## fluorite-type Ga2Pt, -1% (110) biaxial strain
GGA-PBEsol results
remark: doubtful
energy relative to the unstrained structure: 1.711 meV/atom

## BiGe2SbSe5 (No. 160), -0.5% (0001) biaxial strain
rev-vdW-DF2 results
energy relative to the unstrained structure: 0.452 meV/atom
average in-plane stress (tensile positive): -0.426 GPa

## As2BGa (No. 115), +2.4% (001) biaxial strain
GGA-PBE results
energy relative to the unstrained structure: 10.75 meV/atom
average in-plane stress (tensile positive): 3.652 GPa

## 3R-cuprous aluminate, +1% (0001) biaxial strain
GGA-PBEsol results
energy relative to the unstrained structure: 1.681 meV/atom

## LaO6Sc2Y (No. 187), uniaxially strained by +3% along [1-100], zero transverse strain
PET-OMAD-S (machine-learned potential) results
energy relative to the unstrained structure: 8.514 meV/atom
stress along the uniaxial loading direction (positive for tension): 6.104 GPa

## zinc-blende cadmium telluride, +0.5% (001) biaxial strain
PET-OMAD-S+D3(BJ) (machine-learned potential) results
energy relative to the unstrained structure: 0.177 meV/atom
average in-plane stress (tensile positive): 0.174 GPa

## B1 calcium selenide, (001) biaxial strain, ε∥ = +2.4%, ε⊥ = 0
LDA results
energy relative to the unstrained structure: 12.20 meV/atom
average in-plane stress (tensile positive): 3.093 GPa

## lanthanum oxytelluride (La2O2Te) (No. 139), +1.5% (001) biaxial strain
PET-OMAD-S (machine-learned potential) results
energy relative to the unstrained structure: 3.879 meV/atom
average in-plane stress (tensile positive): 1.687 GPa

## griceite (lithium fluoride), (111) biaxial strain, ε∥ = +1%, ε⊥ = 0
PET-OMat-S (machine-learned potential) results
energy relative to the unstrained structure: 0.767 meV/atom
average in-plane stress (tensile positive): 1.483 GPa

## ordered Si0.5Ge0.25Sn0.25 (No. 42), under uniaxial strain of -0.5% in the [010] direction
r²SCAN results
energy relative to the unstrained structure: 0.180 meV/atom
stress along the uniaxial loading direction (positive for tension): -0.410 GPa

## cubic BaF2 (Fm-3m), -3% biaxial strain in the (111) plane
PET-OMat-S (machine-learned potential) results
energy relative to the unstrained structure: 11.41 meV/atom
average in-plane stress (tensile positive): -3.032 GPa

## tetragonal calcium carbide, under uniaxial strain of +1% in the [110] direction
GGA-PBEsol results
energy relative to the unstrained structure: 0.451 meV/atom
stress along the uniaxial loading direction (positive for tension): 1.022 GPa

## Rb4S4V (No. 215), (110) biaxial strain, ε∥ = +2%, ε⊥ = 0
MACE-MPA-0 (machine-learned potential) results
energy relative to the unstrained structure: 1.388 meV/atom
average in-plane stress (tensile positive): 0.323 GPa

## GeSSnTe (No. 160), -2.4% (0001) biaxial strain
rev-vdW-DF2 results
energy relative to the unstrained structure: 7.756 meV/atom
average in-plane stress (tensile positive): -1.903 GPa

## ordered Sn0.5Ge0.5O2 (No. 65), +2% (001) biaxial strain
PET-OMat-S (machine-learned potential) results
energy relative to the unstrained structure: 7.590 meV/atom
average in-plane stress (tensile positive): 5.185 GPa

## Pb2S3Sn (No. 139), under uniaxial strain of +0.75% in the [001] direction
AM05+SOC results
energy relative to the unstrained structure: 0.563 meV/atom
stress along the uniaxial loading direction (positive for tension): 0.976 GPa